DFT results

Formula  Symmetry  Theory  Result  measured
sodium zinc orthosilicate (Na₂ZnSiO₄)  Pc  Boltzmann equation in r2SCAN  relative coherence contribution to the lattice thermal conductivity at 300 K (BTE, r2SCAN) 6.81 %; lattice thermal conductivity anisotropy κ_max/κ_min at 300 K (r2SCAN) 1.56; lowest directional κL at 300 K (r2SCAN) 4.21 W/m·K; r2SCAN average phonon linewidth-to-frequency ratio at 300 K 2.6 %; average lattice thermal conductivity at 300 K from the Boltzmann transport equation with r2SCAN 5.28 W/m·K  -
CaTiGeO₅  C2/c  Boltzmann equation in r2SCAN  relative coherence contribution to the lattice thermal conductivity at 300 K (BTE, r2SCAN) 36.06 %; lattice thermal conductivity anisotropy ratio κ_max/κ_min at 300 K (BTE, r2SCAN) 1.41; lattice thermal conductivity along the least conductive direction at 300 K (BTE, r2SCAN) 2.10 W/m·K; average relative linewidth ⟨Γ/ω⟩ at 300 K from the r2SCAN phonon Boltzmann equation 6.42 %; average lattice thermal conductivity at 300 K from the Boltzmann transport equation with r2SCAN 2.59 W/m·K; average lattice thermal conductivity at 300 K for a grain size of 20 nm (r2SCAN) 2.26 W/m·K  -
cesium manganese telluride (Cs₂MnTe₂)  Ibam  Boltzmann equation in r2SCAN+rVV10  relative coherence contribution to the lattice thermal conductivity at 300 K (BTE, r2SCAN) 11.30 %; average relative linewidth ⟨Γ/ω⟩ at 300 K from the r2SCAN phonon Boltzmann equation 3.04 %  -
magnesium germanium diarsenide (MgGeAs₂)  I4̄2d  Boltzmann equation in r2SCAN+rVV10  relative coherence contribution to the lattice thermal conductivity at 300 K (BTE, r2SCAN) 1.03 %; lattice thermal conductivity anisotropy ratio κ_max/κ_min at 300 K (BTE, r2SCAN) 1.12; lattice thermal conductivity along the least conductive direction at 300 K (BTE, r2SCAN) 14.24 W/m·K; average relative linewidth ⟨Γ/ω⟩ at 300 K from the r2SCAN phonon Boltzmann equation 0.64 %; average lattice thermal conductivity at 300 K from the Boltzmann transport equation with r2SCAN 14.80 W/m·K; direction-averaged lattice thermal conductivity κL for 20 nm grains at 300 K from dispersion-corrected r2SCAN 3.215 W/m·K  -
bismuth molybdenum oxide (BiMoO₄)  Cmcm  Boltzmann equation in r2SCAN  relative coherence contribution to the lattice thermal conductivity at 300 K (BTE, r2SCAN) 13.19 %; average relative linewidth ⟨Γ/ω⟩ at 300 K from the r2SCAN phonon Boltzmann equation 3.31 %  -
zircon-type LuVO4  I41/amd  Boltzmann equation in r2SCAN  relative coherence contribution to the lattice thermal conductivity at 300 K (BTE, r2SCAN) 5.01 %; lattice thermal conductivity anisotropy ratio κ_max/κ_min at 300 K (BTE, r2SCAN) 1.20; lattice thermal conductivity along the least conductive direction at 300 K (BTE, r2SCAN) 6.40 W/m·K; average relative linewidth ⟨Γ/ω⟩ at 300 K from the r2SCAN phonon Boltzmann equation 2.28 %; average lattice thermal conductivity at 300 K from the Boltzmann transport equation with r2SCAN 6.84 W/m·K; average lattice thermal conductivity at 300 K for a grain size of 20 nm (r2SCAN) 3.29 W/m·K  thermal conductivity 7.5 W/(m K) (single crystal, along a, undoped, approximate literature average)
ilmenite-type sodium metabismuthate  -  Boltzmann equation in r2SCAN  relative coherence contribution to the lattice thermal conductivity at 300 K (BTE, r2SCAN) 3.95 %; lattice thermal conductivity anisotropy ratio κ_max/κ_min at 300 K (BTE, r2SCAN) 2.71; lattice thermal conductivity along the least conductive direction at 300 K (BTE, r2SCAN) 2.39 W/m·K; average relative linewidth ⟨Γ/ω⟩ at 300 K from the r2SCAN phonon Boltzmann equation 2.13 %; average lattice thermal conductivity at 300 K from the Boltzmann transport equation with r2SCAN 5.12 W/m·K  -
scandium(III) bromide (ScBr₃)  R3̄  Boltzmann equation in r2SCAN+rVV10  relative coherence contribution to the lattice thermal conductivity at 300 K (BTE, r2SCAN) 6.06 %; lattice thermal conductivity anisotropy ratio κ_max/κ_min at 300 K (BTE, r2SCAN) 3.41; lattice thermal conductivity along the least conductive direction at 300 K (BTE, r2SCAN) 0.69 W/m·K; average relative linewidth ⟨Γ/ω⟩ at 300 K from the r2SCAN phonon Boltzmann equation 2.28 %; r²SCAN+rVV10 κl,avg at T = 300 K 1.8 W/m·K  -
Be₂SnSiP₄  I4̄  Boltzmann equation in r2SCAN  relative coherence contribution to the lattice thermal conductivity at 300 K (BTE, r2SCAN) 0.19 %; lattice thermal conductivity anisotropy ratio κ_max/κ_min at 300 K (BTE, r2SCAN) 1.25; lattice thermal conductivity along the least conductive direction at 300 K (BTE, r2SCAN) 36.87 W/m·K; r2SCAN average phonon linewidth-to-frequency ratio at 300 K 0.3 %; isotropic average of the lattice thermal conductivity at 300 K at the r2SCAN level 43.1 W/m·K  -
BiInO3  Pna21  Boltzmann equation in r2SCAN  relative coherence contribution to the lattice thermal conductivity at 300 K (BTE, r2SCAN) 14.75 %; lattice thermal conductivity anisotropy ratio κ_max/κ_min at 300 K (BTE, r2SCAN) 1.18; lattice thermal conductivity along the least conductive direction at 300 K (BTE, r2SCAN) 2.85 W/m·K; average relative linewidth ⟨Γ/ω⟩ at 300 K from the r2SCAN phonon Boltzmann equation 4.02 %; average lattice thermal conductivity at 300 K from the Boltzmann transport equation with r2SCAN 3.06 W/m·K  -
Bi4Se3S3  R3m  Boltzmann equation in r2SCAN+rVV10  relative coherence contribution to the lattice thermal conductivity at 300 K (BTE, r2SCAN) 10.79 %; average relative linewidth ⟨Γ/ω⟩ at 300 K from the r2SCAN phonon Boltzmann equation 3.98 %; average lattice thermal conductivity at 300 K from the Boltzmann transport equation with r2SCAN 2.04 W/m·K  -
InNbO4  C2/m  Boltzmann equation in r2SCAN  relative coherence contribution to the lattice thermal conductivity at 300 K (BTE, r2SCAN) 6.34 %; lattice thermal conductivity anisotropy ratio κ_max/κ_min at 300 K (BTE, r2SCAN) 1.90; lattice thermal conductivity along the least conductive direction at 300 K (BTE, r2SCAN) 4.77 W/m·K; average relative linewidth ⟨Γ/ω⟩ at 300 K from the r2SCAN phonon Boltzmann equation 2.57 %; isotropic average of the lattice thermal conductivity at 300 K at the r2SCAN level 6.58 W/m·K  -
gadolinium indium oxide (Gd₃InO₆)  R3̄  Boltzmann equation in r2SCAN  relative coherence contribution to the lattice thermal conductivity at 300 K (BTE, r2SCAN) 4.21 %; average relative linewidth ⟨Γ/ω⟩ at 300 K from the r2SCAN phonon Boltzmann equation 1.73 %  -
silver zinc indium telluride (AgZn₂InTe₄)  I4̄2m  Boltzmann equation in r2SCAN  relative coherence contribution to the lattice thermal conductivity at 300 K (BTE, r2SCAN) 2.28 %; lattice thermal conductivity anisotropy ratio κ_max/κ_min at 300 K (BTE, r2SCAN) 1.06; lattice thermal conductivity along the least conductive direction at 300 K (BTE, r2SCAN) 3.62 W/m·K; average relative linewidth ⟨Γ/ω⟩ at 300 K from the r2SCAN phonon Boltzmann equation 1.69 %; isotropic average of the lattice thermal conductivity at 300 K at the r2SCAN level 3.8 W/m·K  -
Mg₂GaPN₄  Pmn2₁  Boltzmann equation in r2SCAN  relative coherence contribution to the lattice thermal conductivity at 300 K (BTE, r2SCAN) 0.49 %; lattice thermal conductivity anisotropy ratio κ_max/κ_min at 300 K (BTE, r2SCAN) 1.53; lattice thermal conductivity along the least conductive direction at 300 K (BTE, r2SCAN) 33.08 W/m·K; average relative linewidth ⟨Γ/ω⟩ at 300 K from the r2SCAN phonon Boltzmann equation 0.56 %; average lattice thermal conductivity at 300 K from the Boltzmann transport equation with r2SCAN 43.44 W/m·K; average lattice thermal conductivity at 300 K for a grain size of 20 nm (r2SCAN) 7.4 W/m·K  -
Cd₂Zn₂Te₃S  C2  Boltzmann equation in r2SCAN+rVV10  relative coherence contribution to the lattice thermal conductivity at 300 K (BTE, r2SCAN) 1.41 %; lattice thermal conductivity anisotropy ratio κ_max/κ_min at 300 K (BTE, r2SCAN) 1.09; lattice thermal conductivity along the least conductive direction at 300 K (BTE, r2SCAN) 4.48 W/m·K; average relative linewidth ⟨Γ/ω⟩ at 300 K from the r2SCAN phonon Boltzmann equation 1.38 %; average lattice thermal conductivity at 300 K from the Boltzmann transport equation with r2SCAN 4.69 W/m·K  -